formula, symmetry, method, remark, magnetic moment per formula unit [μB]
CoTiO3, R-3, DFT-LDA, other calculations of this phase find no net moment, 3.0